Simulation summary

compound & theory & conventional cell volume (12 atoms) [Å³] \\
\hline
orthorhombic tungsten diphosphide & PET-MAD-S 1.6 (machine-learned potential) & 177.8 \\